First-principles data

- AlB₂N₃ (I4̄m2), biaxially strained by -0.8% in the (001) plane: DFT (PBEsol) volume 7.2 Å³/atom